Computed values

| Crystal | Space group | System | Theory | Result |
|---|---|---|---|---|
| tetragonal NiPt2W | I4/mmm, tetragonal | - | PBEsol | formation energy -0.28 eV per atom |
| orthorhombic Te3TiZr | Cmc21, orthorhombic | - | r2SCAN+rVV10 | field gradient Vzz (Zr) -1.53 ×10²¹ V/m²; field gradient's asymmetry (Zr) 0.64; quadrupole coupling size (Zr) 6.52 MHz; highest NQR line (Zr) 1.83 MHz; field gradient Vzz (Ti) -2.99 ×10²¹ V/m²; field gradient's asymmetry (Ti) 0.50 |
| triclinic AlGa7O12 | P-1, triclinic | - | r²SCAN | mean on site force constant (Ga) 337 N/m; mean on site force constant (Al) 289 N/m; mean on site force constant (O) 268 N/m |
| rhombohedral In3S4 | R-3m, rhombohedral | start: r²SCAN | G₀W₀@r2SCAN | lifetime of electrons at 2 eV by G0W0 3.6 fs; inelastic mean free path of electrons at 2 eV by G0W0 1.2 nm; inelastic mean free path of electrons at 5 eV by G0W0 1.0 nm |